1. PdSn alloyed with Ni at 5 of 12 Pd positions and Bi at 6 of 12 Sn positions: r2SCAN (remark: it fails the test of stability) volume change on forming from the elements -11.7 %, heat of formation -0.285 eV/atom, energy above competing phases 0.046 eV/atom
2. AuSn4 with Zn on 3 of 16 Sn sites: r2SCAN (remark: it fails the test of stability) volume change on forming from the elements 3.50 %, heat of formation -0.0642 eV/atom, energy above competing phases 0.0488 eV/atom
3. solid Cu9In4: r2SCAN volume change on forming from the elements -9.65 %, heat of formation -28.5 kJ/mol, energy above competing phases 18.6 kJ/mol
4. solid NiBi: r2SCAN volume change on forming from the elements -18.82 %, heat of formation 4.54 kJ/mol, energy above competing phases 4.54 kJ/mol, Young's modulus 110.900 GPa, bulk modulus 101.7 GPa, shear modulus 42.1 GPa
5. Bi-alloyed PdAl (Bi site fraction 5/12 on the Al sublattice): r2SCAN (remark: it fails the test of stability) volume change on forming from the elements -10.66 %, heat of formation -0.5541 eV/atom, energy above competing phases 0.1253 eV/atom
6. PtIn2 with Ag on 1 of 7 Pt sites and Bi on 3 of 14 In sites: r2SCAN (remark: it fails the test of stability) volume change on forming from the elements -4.13 %, heat of formation -0.4417 eV/atom, energy above competing phases 0.0558 eV/atom
7. solid Pd2Sn: r2SCAN volume change on forming from the elements -12.2 %, heat of formation -167.4 kJ/mol, energy above competing phases -7.5 kJ/mol
8. CuGa2 alloyed with Ni at 1 of 7 Cu positions and Al at 7 of 14 Ga positions: r2SCAN (remark: it fails the test of stability) volume change on forming from the elements -2.97 %, heat of formation -0.151 eV/atom, energy above competing phases 0.055 eV/atom
9. Ga-alloyed Cu9Al4 (Ga site fraction 5/16 on the Al sublattice): r2SCAN volume change on forming from the elements -5.75 %, heat of formation -0.195 eV/atom, energy above competing phases 0.00022 eV/atom